- Mo5SSe4Te5 (P3m1): rev-vdW-DF2 atomic volume 22.5 Å3/atom
- Ag2GaBSe4 (No. 82), holes: HSE06 + SOC maximum S²σ/τ at room temperature 24 ×10¹⁰ W/(m K² s), maximum S²σ/τ at 600 K 50 ×10¹⁰ W/(m K² s), maximum S²σ/τ at 900 K 64 ×10¹⁰ W/(m K² s)
- ordered ZnS0.5Se0.25Te0.25 (No. 6), under uniaxial strain of -1.6% in the [100] direction: DFT-r2SCAN (remark: without LO-TO splitting) maximum zone-center phonon frequency (no LO-TO splitting) 316 cm⁻¹
- MgGa2I8 (C2/m), at 300 K: r²SCAN+rVV10 phonon frequency at 50% of cumulative κ_lat (grain size 100 nm) 24 cm⁻¹, phonon frequency at 90% of cumulative κ_lat (grain size 100 nm) 66 cm⁻¹
- MnHgCl2 (No. 12): DFT-HSE06 calculated E_g 2.63 eV
- La5AgSe8 (No. 82): r²SCAN+rVV10 shifted to the HSE06 gap n(E ⊥ c) at 589 nm 3.23, refractive index along the c axis at 589 nm 3.17
- cubic double perovskite Sr2CrTaO6: DFT-r2SCAN formation energy from the elements -3.16 eV per atom
- SrIn2P2 (P63/mmc): r²SCAN+rVV10 shifted to the HSE06 gap n(E ⊥ c) at 589 nm 3.62, refractive index along the c axis at 589 nm 3.75
- LaMo3(BO3)4 (R32), at 300 K: r²SCAN+U median mean free path of heat carriers 8.1 nm, median phonon group velocity (heat-carrying modes) 2.5 km/s, median lifetime of the phonons responsible for heat conduction 3.3 ps
- tetragonal Si3Ge (210) [diamond structure (310)] on a TiO2 (100) (P42/mnm) substrate: r²SCAN+rVV10 work of separation 1.32 J/m², minimum interfacial distance 1.68 Å, interface dipole potential step ΔV -0.580 eV
- La4PdIn3 (No. 123): DFT-r2SCAN In 5s orbital occupancy per atom 1.2, E_F-referenced center of mass of the occupied In 5s partial DOS -5.27 eV, In 5p orbital occupancy per atom 2.0, E_F-referenced center of mass of the occupied In 5p partial DOS -1.41 eV
- Hf3Rh5 (No. 55): DFT-r2SCAN C_abs/V of a small sphere in water (400–700 nm) 12 μm²/μm³, C_abs/V of a small sphere in water (700–1350 nm) 4.2 μm²/μm³
- FeNi7 (No. 225): r²SCAN + SOC magnetic polarization J (spin only) 1.09 T
- Ni2RhAu (No. 123): DFT-r2SCAN interband ε_2 averaged over 800–2500 nm 60
- HfO2 (110) (polar orthorhombic hafnia structure)/CuPd (110) interface: r²SCAN+rVV10 (remark: this method failed a lab check: a work of adhesion's change between two substrates) work of separation 1.65 J/m², W_ad (capped at 2γ_metal) 1.65 J/m², Young's contact angle 99 °
- PdGeS (Pca21), at 300 K: DFT-r2SCAN frequency at 50% cumulative lattice thermal conductivity 63 cm⁻¹, frequency at 90% cumulative lattice thermal conductivity 113 cm⁻¹
- Ba5As2O2 (No. 46), electrons: r²SCAN + SOC maximum power factor per unit relaxation time (PF/τ) for Seebeck magnitudes ≥ 100 μV/K at room temperature 2.3 ×10¹⁰ W/(m K² s), maximum power factor per unit relaxation time (PF/τ) for Seebeck magnitudes ≥ 100 μV/K at 600 K 12 ×10¹⁰ W/(m K² s)
- Zn2GaTaN4 (Pmn21): DFT-r2SCAN m_e* along a 0.51 m₀, conduction-band effective mass along c 0.64 m₀, effective electron mass in the b direction 0.71 m₀
- Rb3NaCe3S8 (No. 166): r²SCAN+rVV10 shifted to the HSE06 gap calculated excess of the optical onset over the energy gap 0.11 eV, absorption threshold for vertical transitions at α = 10 μm⁻¹ 2.57 eV, 589 nm absorption coefficient due to k-conserving transitions 1.4 per μm, maximum theoretical PV efficiency for a 0.5-micrometer-thick absorber (direct absorption only) 19.6 %
- Rh2ZnAl8 (No. 12): DFT-r2SCAN absorptive part of the interband relative permittivity at 0.5 eV 47, absorptive part of the interband relative permittivity at 0.75 eV 46, absorptive part of the interband relative permittivity at 1 eV 42, absorptive part of the interband relative permittivity at 1.25 eV 32, absorptive part of the interband relative permittivity at 1.5 eV 28, absorptive part of the interband relative permittivity at 2 eV 31
- ZnInCrS4 (No. 74): r²SCAN shifted to the HSE06 gap n_∞ 2.61, high-frequency dielectric constant 6.81, refractive index at 589 nm 2.81, long-wavelength Δn 0.035, birefringence at a wavelength of 589 nm 0.038, absorption threshold for vertical transitions at α = 1 μm⁻¹ 2.83 eV
- PtTe2/MoS2 heterobilayer: r²SCAN+rVV10 binding energy E_b 16.1 meV Å⁻², interlayer spacing 3.55 Å, potential step due to the interface dipole -0.0961 eV
- TaMoO4 (No. 2): DFT-r2SCAN net magnetization 0.00 μ_B/atom
- TlBi2Br7 (No. 2): r²SCAN+rVV10 formation energy from the elements -0.84 eV per atom